Computed values

FLiO3S [C2/m], conduction electrons
functional: r²SCAN + SOC
Seebeck coefficient at 300 K (doping 1e+18 per cm³): -438 μV/K
Seebeck coefficient at 300 K (doping 1e+19 per cm³): -245 μV/K
Seebeck coefficient at 300 K (doping 1e+20 per cm³): -87 μV/K

AuS [C2/m], T/K = 300
functional: r²SCAN+rVV10
median speed (heat carriers along the worst direction): 0.67 km/s
median lifetime (heat carriers along the worst direction): 42 ps